PBE predicts that Ba2SmInTe5 (Cmc21) has a formation enthalpy of -1.32 eV/atom.